Calculated properties

La2Ni4GaAs3 [P-4m2] by DFT-r2SCAN => principal component of the electric field gradient at the lanthanum site -4.84 ×10²¹ V/m², EFG asymmetry (La) 0.43, absolute value of eQV_zz/h at the lanthanum nucleus 24.1 MHz, maximum lanthanum nuclear quadrupole resonance (NQR) frequency 5.07 MHz, principal component of the electric field gradient at the gallium site -8.98 ×10²¹ V/m², EFG asymmetry (Ga) 0.00
La2Ru12P7 [P-6] by DFT-r2SCAN => Bader volume averaged over La sites 18.5 Å³, Bader volume averaged over Ru sites 14.8 Å³, Bader volume averaged over P sites 13.2 Å³
La2Fe14C [P42/mnm] by DFT-r2SCAN => density of states at the Fermi level 0.57 per eV per atom
SrGeSeO6 [P312], temp. 600 K by DFT-r2SCAN => phonon frequency below which 50% of the heat is carried 87 cm^-1, phonon frequency below which 90% of the heat is carried 294 cm^-1
Mn5Co3 [Cmmm] by DFT-r2SCAN => interband ε_2 averaged over 800–2500 nm 38
NaYAg2Cl6 [R3], external pressure of 6 GPa by r²SCAN+rVV10 (remark: doubtful) => orientationally averaged effective hole mass (harmonic average) 2.795 m0
kesterite-type copper zinc tin sulphide, +3.6% (001) biaxial strain by DFT (LDA) => softest optical mode frequency at q = 0 (negative if unstable) 76.28 cm^-1
CaHf4S8 [R-3m] by DFT-r2SCAN => DOS at E_F with SOC 0.32 per eV per atom, cohesive energy E_c including the spin-orbit interaction 5.72 eV per atom
Y5Ta2O12 [C2/m] by DFT-r2SCAN => real permittivity ε′ at 633 nm 3.7, imaginary part of the dielectric function at 633 nm 0.04
K2Zr(BO3)2 [R-3m], N_O by DD-RSH-CAM => transition level ε(0/−) measured from the VBM 4.10 eV, transition level ε(0/−) measured down from the CBM 3.50 eV
AlAsO4 [P3121], N on O's site, site 6c at 0.12 0.71 0.79 by r²SCAN with HSE06 band edges => transition level ε(+/0) measured from the VBM 1.45 eV, transition level ε(+/0) measured down from the CBM 4.83 eV, transition level ε(0/−) measured from the VBM 3.67 eV, transition level ε(0/−) measured down from the CBM 2.61 eV
AlB2-type hafnium diboride by r²SCAN + SOC (remark: The undoped crystal's own electrons and holes change the coefficient by 10 μV/K or more up to 10²¹ per cm³ at 300 K, up to 10²¹ at 600 K and up to 10²¹ at 900 K, and the second set's often at heavier doping and lower temperature too. Those values, of which some even have their sign reversed, hang on the overlap, and on giving electrons and holes the same relaxation time. r2SCAN can close a real gap. HSE06 gives these bands no gap) => undoped thermopower at 300 K with ∇T along a -11 μV K⁻¹, undoped thermopower at 600 K with ∇T along a -21 μV K⁻¹, undoped thermopower at 900 K with ∇T along a -31 μV K⁻¹, thermopower S (undoped, c direction, 300 K) -11 μV K⁻¹, thermopower S (undoped, c direction, 600 K) -23 μV K⁻¹, thermopower S (undoped, c direction, 900 K) -34 μV K⁻¹
KNaRuBr6 [P312] by r²SCAN+rVV10 => conduction-band effective mass 5.20 m0
CaMnAgP [P4/nmm] by DFT-HSE06 => calculated band gap 0.00 eV
V3Rh2 [I4/mmm] by DFT-r2SCAN => interband ε_2 at 3 eV 24, interband ε_2 at 5 eV 11
EuNi2Sb2 [I4/mmm] by DFT-r2SCAN => DOS at E_F with SOC 0.68 per eV per atom
trigonal elemental selenium [P3121], temp. 300 K by r²SCAN+rVV10 => phonon frequency below which 50% of the heat is carried for a grain size of 100 nm 45 cm^-1, phonon frequency below which 90% of the heat is carried for a grain size of 100 nm 123 cm^-1
DyZrSb [I4/mmm] by r²SCAN+rVV10 => occupation n_5p per Sb atom 3.7, Sb 5p-band center vs. E_F (occupied states) -3.27 eV
ReFe2In [Fm-3m], with the lattice vectors of MnFe2In by PBEsol+SOC => DOS near E_F (about ±0.2 eV) 1.062 states/eV per atom, max. atomic spin moment m_s 0.926 μB, maximum absolute site-resolved orbital moment m_orb 0.061 μB
Fe5NiB2 [Amm2] by DFT-r2SCAN => largest atom-resolved magnetic moment 3.01 μB, J_s 2.00 T, absolute DOS spin polarization at E_F 53 %, magnetic energy difference ΔE = E_other − E_FM (lowest-energy other order) 13.3 meV per magnetic atom
La2RhIn8 [P4/mmm] by DFT-r2SCAN => maximum ρλ over the transport axes 33.9 ×10⁻¹⁶ Ω m²
Ca6NbO8 [Fm-3m] by DFT-HSE06 => size of the largest magnetic moment inside any niobium atomic sphere 0.45 μB
Au2Br3Cl [P-1] by r²SCAN+rVV10 => E_hull 46 meV/atom, crystal binding energy relative to isolated atoms 2.40 eV per atom, density ρ 6.77 g/cm^3, energy of formation including the spin-orbit interaction -0.169 eV per atom
Y5GaN6 [P2/m] by BLYP => conduction-band effective mass 0.23 m0
Ti2Co2Sn [R-3m] by r²SCAN + SOC => Co orbital moment for magnetization along the c axis 0.050 μB, orbital moment of Co for a-axis magnetisation 0.050 μB
orthorhombic stannous sulfide [Pnma] by r²SCAN + SOC (remark: The undoped crystal's own electrons and holes change the coefficient by 10 μV/K or more up to 10¹⁸ per cm³ at 600 K and up to 10¹⁹ at 900 K, and the second set's often at heavier doping and lower temperature too. Those values hang on the gap, and on giving electrons and holes the same relaxation time. r2SCAN usually makes a gap too narrow. HSE06 gives these bands a gap of 0.66 eV) => a-axis electrical conductivity per relaxation time σ/τ of the undoped material at 300 K 0.00020 ×10¹⁸ per Ω m s, a-axis electrical conductivity per relaxation time σ/τ of the undoped material at 600 K 0.050 ×10¹⁸ per Ω m s, a-axis electrical conductivity per relaxation time σ/τ of the undoped material at 900 K 0.41 ×10¹⁸ per Ω m s, b-axis electrical conductivity per relaxation time σ/τ of the undoped material at 300 K 0.00024 ×10¹⁸ per Ω m s, b-axis electrical conductivity per relaxation time σ/τ of the undoped material at 600 K 0.059 ×10¹⁸ per Ω m s, b-axis electrical conductivity per relaxation time σ/τ of the undoped material at 900 K 0.47 ×10¹⁸ per Ω m s
hexagonal Tb(0001) contact to hexagonal AlN(0001)A by r²SCAN+rVV10 with HSE06 band edges (remark: this method failed a lab check: a barrier's change between two metals on one substrate; 4f levels left out) => φ_Bn 2.92 eV, φ_Bp 2.72 eV
Sr2ZnHfS5 [Cmc21] by DFT-r2SCAN => maximum squared thickness-shear coupling factor 1.0 %, highest e_31,f under substrate clamping 0.27 C/m², largest piezoelectric energy harvesting (PEH) figure of merit 0.52 GPa
LaPdMnGe2 [I-4m2], +1% (110) biaxial strain by PBEsol+DMFT => maximum dynamically screened moment of a d shell in the paramagnetic state 3.544 μB, largest equal-time local magnetic moment of any d shell 3.692 μB
RhCoNiAl3 [P3m1], In_Al (next to 6 Al, 3 Co, 2 Ni and 3 Rh), 5.56% In-doped by DFT-r2SCAN => DOS near E_F (about ±0.4 eV) 0.301 states/eV per atom, spin polarization near the Fermi level 24.61 %, max. atomic spin moment m_s 1.160 μB
Ca4CdPb2 [R-3m] by DFT-PBEsol => cell volume per atom 31.2 Å³ per atom
La4SnP2 [Cmcm] by r²SCAN+rVV10 => 44 component of the elastic stiffness tensor in Voigt notation 23.7 GPa, 55 component of the elastic stiffness tensor in Voigt notation 31.3 GPa, 66 component of the elastic stiffness tensor in Voigt notation 48.1 GPa